| compound | space group | method | result |
|---|---|---|---|
| KLi2Sb | R-3m | r²SCANh | cell volume (hexagonal axes, 12 atoms) 334.9 Å³; volume per atom 27.91 Å³ |
| δ-AuSn | - | MACE-MPA-0 (machine-learned potential) | cell volume V 95.39 Å³; number of formula units Z 2; volume per atom 23.85 Å³ |
| TKPP | P63/mmc | HSE06 hybrid DFT | unit-cell volume (26 atoms) 458.6 Å³ |
| ordered Sn0.375Si0.125Ge0.5 | R3 | r2SCAN meta-GGA | cell volume (hexagonal axes) 590.5 Å³; number of atoms in the cell 24 |
| TiCd2 | C2/m | r²SCAN+rVV10 | cell volume 117.2 Å³; number of formula units Z 2; volume per atom 19.54 Å³ |
| TaSbS5 | I4mm | MACE-MPA-0 (machine-learned potential) | cell volume 496.6 Å³; number of atoms in the cell 14 |
| IrRhPt2 | P3m1 | DFT (PBEsol) | unit cell volume 57.80 Å³; number of atoms in the cell 4 |
| Cs2ScGaBr6 | Fm-3m | r²SCAN+rVV10 | conventional cell volume 1393 Å³; number of atoms in the cell 40 |
| BeCdGe2As4 | I-4 | DFT (PBEsol) | conventional cell volume (16 atoms) 356.0 Å³ |
| In4GaSb5 | Imm2 | SevenNet-0 (machine-learned potential) | cell volume V (20 atoms) 704.0 Å³; volume per atom 35.20 Å³ |
| Sn2CSiO8 | C2 | DFT (PBE) | cell volume (24 atoms) 343.1 Å³ |
| Ag3Pd3InSb | Imm2 | HSE06 hybrid DFT | unit cell volume (Z = 2) 282.6 Å³ |
| MnNiO2 | Cmmm | DFT (PBEsol) | unit cell volume (Z = 4) 150.4 Å³ |
| HfTi2Si3 | C2 | PET-OMat-S (machine-learned potential) | unit cell volume 378.3 Å³; number of formula units Z 4 |
| Pa15SbN16 | Im-3m | DFT (PBEsol) | unit cell volume (Z = 2) 951.0 Å³ |
| magnesium sulfite | P21/c | r2SCAN meta-GGA | unit cell volume (Z = 4) 240.4 Å³ |
| HgAl4As4S | R3m | PET-OMAD-S (machine-learned potential) | cell volume V (hexagonal axes) 697.5 Å³; number of atoms in the cell 30 |
| CeIr2 | Fd-3m | PET-OMATPES (a learned potential that was trained on r²SCAN), at its own relaxed structure and not DFT's | unit cell volume (Z = 8) 437.5 Å³; volume per atom 18.23 Å³ |
| LaIr3Rh2 | P6/mmm | r2SCAN meta-GGA | unit cell volume 105.2 Å³; number of atoms in the cell 6 |
| AgIn | R-3m | r2SCAN meta-GGA | unit cell volume (hexagonal axes, 6 atoms) 124.3 Å³ |
| Ag2BaSnTe4 | I222 | r2SCAN meta-GGA | cell volume (Z = 2) 555.8 Å³ |
| B6AsN4 | P-3 | r2SCAN meta-GGA | conventional cell volume (Z = 6) 674.5 Å³ |
| TiSeHI | R3m | PET-OMat-S+D3(BJ) (machine-learned potential) | volume of the unit cell (hexagonal axes) 213.7 Å³; number of atoms in the cell 12 |
| AgZnF5 | C2/c | r2SCAN meta-GGA | unit-cell volume 404.0 Å³; number of atoms in the cell 28 |
| MnFe2InO4(OH)4 | P21 | r2SCAN meta-GGA | volume of the unit cell 279.0 Å³; number of atoms in the cell 32; volume per atom 8.720 Å³ |
| MgNbRuNi | F-43m | PET-OMat-S (machine-learned potential) | cell volume (Z = 4) 238.6 Å³; volume per atom 14.91 Å³ |
| Fe2P-type barium chloride | - | PBE+D3(BJ) | cell volume 258.9 Å³; number of formula units Z 3 |
| Sr2Pt | I4/mcm | r2SCAN meta-GGA | cell volume (12 atoms) 389.6 Å³; volume per atom 32.47 Å³ |
| La3ScO6 | Cm | DFT (PBEsol) | cell volume V (20 atoms) 305.1 Å³ |
| Sc2Pt2Ge3 | Cmcm | DFT (PBEsol) | volume of the unit cell 485.8 Å³; number of formula units Z 4; volume per atom 17.35 Å³ |
| Pb4MgSe2Te3 | R3m | MACE-MPA-0 (machine-learned potential) | unit-cell volume (hexagonal axes) 943.2 Å³; number of formula units Z 3 |
| Lu3InO6 | Cmc21 | r2SCAN meta-GGA | unit cell volume 520.0 Å³; number of formula units Z 4 |